First-principles data

Q: What does DFT (r2SCAN) give for Sc$_{2}$MnSi$_{2}$ (P4/mbm)?
A: The V/N is 17.2 A^3/atom.

Q: What does MACE-MPA-0 (machine-learned potential) give for FeCo$_{4}$AgGa$_{2}$ (P4/mmm)?
A: The bulk modulus is 166 GPa.

Task: estimate the DFT (r2SCAN) result for RbVO$_{2}$(SO$_{4}$) (P2$_{1}$2$_{1}$2$_{1}$).
Answer: Kurtz–Perry effective second-harmonic generation coefficient d$_{KP}$ 0.50 pm/V, max. d$_{SHG}$ (all polarizations parallel) 0.69 pm/V and Miller δ 0.054 pm/V

Q: What does DFT (r2SCAN) give for CsK2ScF6 (P21/c)?
A: The formation energy relative to the convex hull is 40 meV per atom, the cohesion energy is 4.71 eV per atom and the theoretical density is 3.21 g/cm3.

Q: What does DFT (r2SCAN) give for Cs2Th(PO4)2 (I41/amd)?
A: The formation energy relative to the convex hull is 0.0 meV per atom, the cohesion energy is 5.76 eV per atom, the theoretical density is 4.98 g/cm3 and the ΔH$_{f}$ (incl. SOC) is -2.931 eV per atom.

Task: estimate the r²SCAN with HSE06 band edges result for hydrogen at an interstitial site in Mg$_{2}$Ti$_{3}$O$_{8}$ (P6$_{3}$mc) (in the growth that favours it most) (remark: further charges may be stable).
Answer: defect formation energy at mid-gap -0.78 eV

Q: What does rVV10 give for Sn$_{3}$S$_{5}$Se (P31m) (-0.75% biaxial strain in the (0001) plane)?
A: The calculated band gap E$_{g}$ is 0.92 eV.

Q: What does DFT (PBEsol) give for CrZnAl2 (I-4m2)?
A: The wavenumber of the lowest-lying optical phonon at the Brillouin zone centre (negative if imaginary) is 187.7 cm^-1.